{"formula": "Hf6C2N3", "sg": "P-31m", "xc": "DFT (r2SCAN)", "hull distance [meV per atom]": 114, "atomisation energy per atom [eV per atom]": 7.56, "Fermi-level density of states [per eV per atom]": 0.25, "unenhanced Sommerfeld coefficient γ [mJ/(mol K²)]": 6.5, "volumetric mass density [g/cm³]": 13.21, "formation energy with SOC [eV per atom]": -1.397}
{"formula": "Ti6RhZn5", "sg": "Immm", "xc": "DFT (r2SCAN)", "hull distance [meV per atom]": 63, "atomisation energy per atom [eV per atom]": 3.72, "Fermi-level density of states [per eV per atom]": 0.55, "unenhanced Sommerfeld coefficient γ [mJ/(mol K²)]": 15.5, "volumetric mass density [g/cm³]": 6.52}
{"formula": "BaNi2InSn", "sg": "P4/nmm", "xc": "DFT (r2SCAN)", "hull distance [meV per atom]": 134, "atomisation energy per atom [eV per atom]": 3.69, "Fermi-level density of states [per eV per atom]": 0.78, "unenhanced Sommerfeld coefficient γ [mJ/(mol K²)]": 9.20, "volumetric mass density [g/cm³]": 7.28, "formation energy with SOC [eV per atom]": -0.296}
{"formula": "YRhZn3", "sg": "P2_1/m", "xc": "DFT (r2SCAN)", "hull distance [meV per atom]": 55, "atomisation energy per atom [eV per atom]": 3.31, "Fermi-level density of states [per eV per atom]": 0.43, "unenhanced Sommerfeld coefficient γ [mJ/(mol K²)]": 5.05, "volumetric mass density [g/cm³]": 7.62}
{"formula": "Y2Ge9", "sg": "Pmmn", "xc": "DFT (r2SCAN)", "hull distance [meV per atom]": 115, "atomisation energy per atom [eV per atom]": 4.18, "Fermi-level density of states [per eV per atom]": 0.28, "unenhanced Sommerfeld coefficient γ [mJ/(mol K²)]": 7.4, "volumetric mass density [g/cm³]": 6.05}
{"formula": "Cr3NiB2", "sg": "Fmm2", "xc": "DFT (r2SCAN)", "hull distance [meV per atom]": 109, "atomisation energy per atom [eV per atom]": 4.77, "Fermi-level density of states [per eV per atom]": 0.42, "unenhanced Sommerfeld coefficient γ [mJ/(mol K²)]": 6.00, "volumetric mass density [g/cm³]": 7.07}
{"formula": "Y2IrPd3Ge4", "sg": "P-4m2", "xc": "DFT (r2SCAN)", "hull distance [meV per atom]": 46, "atomisation energy per atom [eV per atom]": 5.11, "Fermi-level density of states [per eV per atom]": 0.49, "unenhanced Sommerfeld coefficient γ [mJ/(mol K²)]": 11.5, "volumetric mass density [g/cm³]": 9.02, "formation energy with SOC [eV per atom]": -0.791}
{"formula": "Ni5In3Ge2", "sg": "Cmcm", "xc": "DFT (r2SCAN)", "hull distance [meV per atom]": 54, "atomisation energy per atom [eV per atom]": 4.01, "Fermi-level density of states [per eV per atom]": 0.40, "unenhanced Sommerfeld coefficient γ [mJ/(mol K²)]": 9.4, "volumetric mass density [g/cm³]": 8.85}
{"formula": "LaYPt2", "sg": "Amm2", "xc": "DFT (r2SCAN)", "hull distance [meV per atom]": 21, "atomisation energy per atom [eV per atom]": 6.14, "Fermi-level density of states [per eV per atom]": 0.64, "unenhanced Sommerfeld coefficient γ [mJ/(mol K²)]": 6.00, "volumetric mass density [g/cm³]": 10.83, "formation energy with SOC [eV per atom]": -1.255}
{"formula": "LiYPtGe2", "sg": "I-4m2", "xc": "DFT (r2SCAN)", "hull distance [meV per atom]": 0.0, "atomisation energy per atom [eV per atom]": 4.71, "Fermi-level density of states [per eV per atom]": 0.29, "unenhanced Sommerfeld coefficient γ [mJ/(mol K²)]": 3.45, "volumetric mass density [g/cm³]": 8.21, "formation energy with SOC [eV per atom]": -0.877}
{"formula": "MoNiIr", "sg": "P21/m", "xc": "DFT (r2SCAN)", "hull distance [meV per atom]": 17, "atomisation energy per atom [eV per atom]": 6.02, "Fermi-level density of states [per eV per atom]": 0.74, "unenhanced Sommerfeld coefficient γ [mJ/(mol K²)]": 5.28, "volumetric mass density [g/cm³]": 14.34, "formation energy with SOC [eV per atom]": -0.216}
{"formula": "Rh7PtGa4", "sg": "P-1", "xc": "DFT (r2SCAN)", "hull distance [meV per atom]": 88, "atomisation energy per atom [eV per atom]": 5.01, "Fermi-level density of states [per eV per atom]": 0.70, "unenhanced Sommerfeld coefficient γ [mJ/(mol K²)]": 19.7, "volumetric mass density [g/cm³]": 11.81, "formation energy with SOC [eV per atom]": -0.412}
{"formula": "BaLaMg6", "sg": "Amm2", "xc": "DFT (r2SCAN)", "hull distance [meV per atom]": 116, "atomisation energy per atom [eV per atom]": 2.03, "Fermi-level density of states [per eV per atom]": 1.07, "unenhanced Sommerfeld coefficient γ [mJ/(mol K²)]": 20.16, "volumetric mass density [g/cm³]": 2.91}
{"formula": "Ti2MnPtSb2", "sg": "R3m", "xc": "DFT (r2SCAN)", "hull distance [meV per atom]": 11, "atomisation energy per atom [eV per atom]": 4.53, "Fermi-level density of states [per eV per atom]": 0.31, "unenhanced Sommerfeld coefficient γ [mJ/(mol K²)]": 4.44, "volumetric mass density [g/cm³]": 8.48, "formation energy with SOC [eV per atom]": -0.625}
{"formula": "MgIr2Al2", "sg": "P4/mbm", "xc": "DFT (r2SCAN)", "hull distance [meV per atom]": 39, "atomisation energy per atom [eV per atom]": 5.44, "Fermi-level density of states [per eV per atom]": 0.25, "unenhanced Sommerfeld coefficient γ [mJ/(mol K²)]": 2.95, "volumetric mass density [g/cm³]": 10.31, "formation energy with SOC [eV per atom]": -0.782}
{"formula": "EuMo2Ge2N", "sg": "P4/mmm", "xc": "DFT (r2SCAN)", "hull distance [meV per atom]": 4, "atomisation energy per atom [eV per atom]": 4.88, "Fermi-level density of states [per eV per atom]": 0.64, "unenhanced Sommerfeld coefficient γ [mJ/(mol K²)]": 9.06, "volumetric mass density [g/cm³]": 8.46}
{"formula": "Ti3Cu4Zn", "sg": "P4/mmm", "xc": "DFT (r2SCAN)", "hull distance [meV per atom]": 65, "atomisation energy per atom [eV per atom]": 3.99, "Fermi-level density of states [per eV per atom]": 0.75, "unenhanced Sommerfeld coefficient γ [mJ/(mol K²)]": 14.16, "volumetric mass density [g/cm³]": 6.97}
{"formula": "Ca2Au3Zn4Sn", "sg": "P-4m2", "xc": "DFT (r2SCAN)", "hull distance [meV per atom]": 62, "atomisation energy per atom [eV per atom]": 2.84, "Fermi-level density of states [per eV per atom]": 0.41, "unenhanced Sommerfeld coefficient γ [mJ/(mol K²)]": 9.6, "volumetric mass density [g/cm³]": 8.53, "formation energy with SOC [eV per atom]": -0.498}
{"formula": "La3CuZn3", "sg": "Imm2", "xc": "DFT (r2SCAN)", "hull distance [meV per atom]": 31, "atomisation energy per atom [eV per atom]": 3.16, "Fermi-level density of states [per eV per atom]": 0.89, "unenhanced Sommerfeld coefficient γ [mJ/(mol K²)]": 14.70, "volumetric mass density [g/cm³]": 6.54}
{"formula": "Cs2SnAs", "sg": "Pbcm", "xc": "r2SCAN+rVV10", "hull distance [meV per atom]": 0.0, "atomisation energy per atom [eV per atom]": 2.60, "Fermi-level density of states [per eV per atom]": 0.11, "unenhanced Sommerfeld coefficient γ [mJ/(mol K²)]": 1.08, "volumetric mass density [g/cm³]": 5.04, "formation energy with SOC [eV per atom]": -0.575}
{"formula": "SrCrFeP2", "sg": "I-4m2", "xc": "DFT (r2SCAN)", "hull distance [meV per atom]": 13, "atomisation energy per atom [eV per atom]": 4.14, "Fermi-level density of states [per eV per atom]": 0.48, "unenhanced Sommerfeld coefficient γ [mJ/(mol K²)]": 5.70, "volumetric mass density [g/cm³]": 4.58}
{"formula": "Ca5Zn2Sb", "sg": "I4/mcm", "xc": "DFT (r2SCAN)", "hull distance [meV per atom]": 24, "atomisation energy per atom [eV per atom]": 2.49, "Fermi-level density of states [per eV per atom]": 0.66, "unenhanced Sommerfeld coefficient γ [mJ/(mol K²)]": 12.48, "volumetric mass density [g/cm³]": 3.20, "formation energy with SOC [eV per atom]": -0.502}
{"formula": "Sc6WBi2", "sg": "P-62m", "xc": "DFT (r2SCAN)", "hull distance [meV per atom]": 16, "atomisation energy per atom [eV per atom]": 4.50, "Fermi-level density of states [per eV per atom]": 0.34, "unenhanced Sommerfeld coefficient γ [mJ/(mol K²)]": 7.20, "volumetric mass density [g/cm³]": 6.75, "formation energy with SOC [eV per atom]": -0.400}
{"formula": "Ca3Pd2Ag", "sg": "P4/mmm", "xc": "DFT (r2SCAN)", "hull distance [meV per atom]": 20, "atomisation energy per atom [eV per atom]": 3.43, "Fermi-level density of states [per eV per atom]": 0.30, "unenhanced Sommerfeld coefficient γ [mJ/(mol K²)]": 4.32, "volumetric mass density [g/cm³]": 5.38}
{"formula": "Ca3La2Sb3O14", "sg": "C2/m", "xc": "DFT (r2SCAN)", "hull distance [meV per atom]": 47, "atomisation energy per atom [eV per atom]": 5.39, "Fermi-level density of states [per eV per atom]": 0.29, "unenhanced Sommerfeld coefficient γ [mJ/(mol K²)]": 15.2, "volumetric mass density [g/cm³]": 5.44, "formation energy with SOC [eV per atom]": -2.593}
{"formula": "Sr2Au3In", "sg": "Fmmm", "xc": "DFT (r2SCAN)", "hull distance [meV per atom]": 56, "atomisation energy per atom [eV per atom]": 3.42, "Fermi-level density of states [per eV per atom]": 0.59, "unenhanced Sommerfeld coefficient γ [mJ/(mol K²)]": 8.40, "volumetric mass density [g/cm³]": 9.16, "formation energy with SOC [eV per atom]": -0.717}
{"formula": "Fe5CoGe6", "sg": "P2/m", "xc": "DFT (r2SCAN)", "hull distance [meV per atom]": 77, "atomisation energy per atom [eV per atom]": 4.27, "Fermi-level density of states [per eV per atom]": 0.46, "unenhanced Sommerfeld coefficient γ [mJ/(mol K²)]": 13.0, "volumetric mass density [g/cm³]": 7.40}
{"formula": "In2TiTa2Se6", "sg": "C2/m", "xc": "r2SCAN+rVV10", "hull distance [meV per atom]": 115, "atomisation energy per atom [eV per atom]": 4.74, "Fermi-level density of states [per eV per atom]": 0.32, "unenhanced Sommerfeld coefficient γ [mJ/(mol K²)]": 8.2, "volumetric mass density [g/cm³]": 6.75, "formation energy with SOC [eV per atom]": -0.815}
{"formula": "Ba3Ag3Ga8", "sg": "Immm", "xc": "DFT (r2SCAN)", "hull distance [meV per atom]": 83, "atomisation energy per atom [eV per atom]": 3.03, "Fermi-level density of states [per eV per atom]": 0.40, "unenhanced Sommerfeld coefficient γ [mJ/(mol K²)]": 13.2, "volumetric mass density [g/cm³]": 6.70}
{"formula": "CaAg3F12", "sg": "R-3c", "xc": "DFT (r2SCAN)", "hull distance [meV per atom]": 96, "atomisation energy per atom [eV per atom]": 2.93, "Fermi-level density of states [per eV per atom]": 0.79, "unenhanced Sommerfeld coefficient γ [mJ/(mol K²)]": 29.6, "volumetric mass density [g/cm³]": 3.70}
{"formula": "Cu5Ge", "sg": "C2/m", "xc": "DFT (r2SCAN)", "hull distance [meV per atom]": 17, "atomisation energy per atom [eV per atom]": 3.87, "Fermi-level density of states [per eV per atom]": 0.28, "unenhanced Sommerfeld coefficient γ [mJ/(mol K²)]": 4.02, "volumetric mass density [g/cm³]": 8.98}
{"formula": "Cu2PdTe6", "sg": "P-31m", "xc": "r2SCAN+rVV10", "hull distance [meV per atom]": 21, "atomisation energy per atom [eV per atom]": 3.21, "Fermi-level density of states [per eV per atom]": 0.49, "unenhanced Sommerfeld coefficient γ [mJ/(mol K²)]": 10.44, "volumetric mass density [g/cm³]": 7.79, "formation energy with SOC [eV per atom]": -0.127}